Q: What does r²SCAN give for Sr2CoH5 [P4/nmm, tetragonal]?
A: The volume per atom is 12.8 Å3/atom.

Q: What does r²SCAN give for tricopper antimonide [Fm-3m, cubic]?
A: The volume per atom is 14.7 Å3/atom.